Calculated properties

DFT (PBEsol) gives Ac2NOCl in P3m1 a unit-cell volume of 113.0 Å³ and a number of atoms in the cell of 5.
DFT (PBEsol) predicts that orthorhombic Ru3ZrHf2Ge2Si in #38 has a conventional cell volume of 283.0 Å³, a number of atoms in the cell of 18 and a volume per atom of 15.72 Å³.
PET-OMat-S (machine-learned potential) gives orthorhombic Co3Fe3Ti2TaSi3 in #44 a cell volume V (Z = 2) of 288.7 Å³.
r2SCAN meta-GGA predicts that tetragonal PdCa2 in #140 has a volume of the unit cell of 328.4 Å³, a number of atoms in the cell of 12 and a volume per atom of 27.37 Å³.